Within r2SCAN+rVV10, amorphous 29.9La₂O₃-45.5SiO₂-24.7TiO₂ (mol%) (remark: a learned potential made the glass) is found to have a Cahill-Pohl minimum thermal conductivity at room temperature of 0.87 W/mK, a Cahill-Pohl lower limit to the thermal conductivity at high T of 0.97 W/mK, a P-wave velocity VP of 5.04 km/s and a transverse sound velocity of 2.53 km/s.